DFT results

DFT (r2SCAN) run on W3Mo in Cmcm finished: elastic stiffness C11 = 542 GPa, elastic stiffness C12 = 193 GPa, elastic stiffness C13 = 193 GPa, elastic stiffness C22 = 507 GPa, elastic stiffness C23 = 226 GPa, elastic stiffness C33 = 507 GPa
DFT (r2SCAN) run on NiAs-type FeSb in P63/mmc finished: net magnetization = 0.00 μ_B/atom